Simulation summary

the (001) MnP-type PtSi surface (thickness t = 8.9 Å) was studied in GGA-PBEsol, where its vacuum work function equals 4.85 eV. In the lab, PtSi (Pnma) shows a work function of 5.4 eV (approximate mid-value of reported values). ReLi₅N₄ (Pmmn, No. 59) was studied in r²SCAN, where its formation enthalpy equals -0.80 eV atom⁻¹. cubic SnMg₂ (biaxial ε_∥ = +1.5%, (001) plane) was studied in WC+SOC, where its mean density of states in a window of roughly ±0.2 eV centred on E_F equals 0.095 states/eV per atom. HfTa3VC5 (Cm) was studied in r²SCAN, where its calculated density equals 12.50 g cm⁻³, its E_compound − E_competing phases equals 49 meV per atom, its cohesive energy equals 8.02 eV atom⁻¹ and its electronic density of states at the Fermi level N(E_F) equals 0.36 per eV per atom.